Simulation summary

PdPtGe (space group I-4m2), (100) surface, 9.9 Å film
functional: rMS-RPBEl
remark: doubtful: it includes the strain energy of another functional's geometry
surface energy: 1.26 J/m2

scandium(III) sulfide (space group R3̄, #148), (0001) surface plane, top layer a half layer of Sc, then 3 S
functional: DFT-r2SCAN
surface energy: 0.76 J/m2